First-principles data

According to HSE06 with spin–orbit coupling, conduction electrons in wurtz-kesterite Ag2CdSnS4 has a highest power factor normalised by the relaxation time at 300 K of 1.7 ×10¹⁰ W/(m K² s), a highest power factor normalised by the relaxation time at 600 K of 4.5 ×10¹⁰ W/(m K² s) and a highest power factor normalised by the relaxation time at 900 K of 8.0 ×10¹⁰ W/(m K² s). At the r²SCAN+U level, BeMnPaO5 in C2/c shows a NN Be–O separation of 1.63 Å, a NN Mn–O separation of 1.89 Å and a NN Pa–O separation of 2.21 Å. According to r²SCAN, with independent particles, BaOsIrB2 in I-4m2 (gap: HSE06, wavelength: 248, period: 100, width: 30, height: 200) has a n_film(248 nm) of 2.66 and a film extinction coefficient at 248 nm of 1.63. According to r²SCAN, La2Ni3Ru in R-3m has a formation energy of -0.25 eV atom⁻¹.